Within r2SCAN, dititanium monoxide (space group Cmcm, No. 63) is found to have an average volume per atom of 12.3 Å^3/atom.

HfNb3CN3 (space group Pm-3m) was studied in HSE03, where its calculated band gap equals 0.00 eV.

Within r2SCAN+U ΔSCF, scaled to measurement, AlMg<sub>2</sub>SrN<sub>3</sub> (space group Pnnm, No. 58) is found to have a predicted lowest Ce³⁺ 4f → 5d excitation energy of 1.48 eV.

Within HSE06, Ag<sub>8</sub>Y (100) (space group I4/mmm, No. 139) (8.8 Å thick) is found to have a calculated band gap of 0.00 eV.

C<sub>9</sub>H<sub>10</sub>NO<sub>9</sub>Tb (space group P-1, No. 2) was studied in r2SCAN+rVV10 (remark: 4f levels left out), where its energy above the ground-state hull equals 116 meV/atom and its ρ<sub>calc</sub> equals 2.45 g/cm3.

The 121Sb Mössbauer spectrum of BiSnZnSb (space group R3m, No. 160) was studied in r2SCAN+rVV10, where its isomeric shift of Sb referred to InSb equals -0.92 mm/s, its Sb Mössbauer quadrupole coupling constant e²qQ equals 6.52 mm/s, its EFG V<sub>zz</sub> (Sb) equals -14.9 ×10²¹ V/m² and its quadrupole asymmetry parameter for antimony equals 0.00.

Ni<sub>3</sub>MnCa<sub>2</sub>As<sub>4</sub> (space group C222, No. 21) was studied in PBEsol, where its cell length a equals 5.763 Å, its lattice parameter b equals 5.781 Å and its cell length c equals 9.749 Å.

A missing O atom in SnBiSbO<sub>6</sub> (space group P-31c, No. 163) was studied in DD-RSH-CAM (remark: further charges may be stable), where its (0/+2) defect level above the top of the valence band equals 2.39 eV, its (0/+2) defect level below the bottom of the conduction band equals 1.82 eV, its (-2/0) defect level above the top of the valence band equals 3.69 eV and its (-2/0) defect level below the bottom of the conduction band equals 0.52 eV.

Ba<sub>3</sub>TeS<sub>2</sub> (space group P-3m1, No. 164) was studied in r2SCAN with spin–orbit coupling, where its number density of carriers of each sign without doping at 900 K equals 3.9e+15 cm^-3.

Ag<sub>3</sub>CaF<sub>12</sub> (space group R-3c, No. 167) was studied in r2SCAN, where its mean Bader atomic volume of silver equals 16.0 Å3, its mean Bader atomic volume of calcium equals 11.8 Å3 and its mean Bader atomic volume of fluorine equals 15.8 Å3.

Within r2SCAN, Nb<sub>8</sub>SrO<sub>14</sub> (space group Pbam, No. 55) is found to have an effective mass of electrons along the crystallographic c axis of 0.82 m_0, an effective mass of electrons along the crystallographic a axis of 2.7 m_0 and a b-axis electron effective mass of 3.6 m_0.

Within r2SCAN+rVV10, AcTeF (space group P-6m2, No. 187) is found to have a Te 5p electron count per atom (filled states) of 4.4, a band center ε_5p − E<sub>VBM</sub> of occupied Te states of -1.44 eV, a F 2p electron count per atom (filled states) of 5.4 and a band center ε_2p − E<sub>VBM</sub> of occupied F states of -5.60 eV.

HgMgSi<sub>2</sub>As<sub>4</sub> (space group I-4, No. 82) (600 K) was studied in r2SCAN, where its lattice thermal conductivity (κ<sub>l</sub>) along [100] equals 1.7 W/mK, its b-direction phonon thermal conductivity k<sub>ph</sub> equals 1.7 W/mK and its c-axis lattice thermal conductivity equals 1.5 W/mK.

Np<sub>2</sub>K<sub>3</sub>O<sub>5</sub>F<sub>2</sub> (space group I4/mmm, No. 139) was studied in HSE06, where its calculated smallest direct gap equals 2.63 eV.

Within r2SCAN, PtB (space group I4/mmm) is found to have a G of 76.4 GPa, a Young's modulus of 203 GPa, a Poisson ratio of 0.33, a ρ<sub>calc</sub> of 12.5 g/cm3, a bulk modulus of 191 GPa and a universal anisotropy index A^U of 2.6. Measurements on PtB (P63/mmc) find a density of 17.253 g/cm³ (X-ray).

LuOCl (space group R-3m) was studied in HSE06, where its calculated band gap equals 6.06 eV.